Computed values

Formula & Symmetry & Theory & Unit cell volume [Å³] & Number of formula units Z \\
\hline
Pt$_{4}$Rb$_{2}$S$_{5}$Se & Cm & PET-OMat-S+D3(BJ) (machine-learned potential) & 575.5 & 2 \\
NaNbNF3 & Cmc21 & r2SCAN+rVV10 & 319.4 & 4 \\